First-principles data

Ca8RhPd2 (space group No. 8)
functional: DFT (r2SCAN)
closest Ca–Pd contact distance: 2.87 Å
closest Ca–Rh contact distance: 2.93 Å

K2PaTeO6 (space group No. 99)
functional: DFT (r2SCAN)
ρλ product along the least favorable axis: 143 ×10⁻¹⁶ Ω m²